Calculated properties

AgCuZnSiTe4 [I-4], electrons; r2SCAN + SOC (remark: The undoped crystal's own electrons and holes change the coefficient by 10 μV/K or more up to 10¹⁸ per cm³ at 600 K and up to 10¹⁹ at 900 K, and the second set's often at heavier doping and lower temperature too. Those values hang on the gap, and on giving electrons and holes the same relaxation time. r2SCAN usually makes a gap too narrow. HSE06 gives these bands a gap of 0.79 eV); maximum S²σ/τ at room temperature 5.1 ×10¹⁰ W/(m K² s); maximum S²σ/τ at 600 K 16 ×10¹⁰ W/(m K² s); maximum S²σ/τ at 900 K 29 ×10¹⁰ W/(m K² s)